formula, space group, theory, energy above the ground-state hull [meV per atom], cohesive energy (E_coh) [eV atom⁻¹], DOS at EF [per eV per atom], Sommerfeld constant without mass enhancement [mJ/(mol K²)], theoretical density [g/cm3]
intermetallic La5Mg4Cu, "P4/mmm, no. 123", r²SCAN, 20, 3.15, 0.92, 21.6, 4.74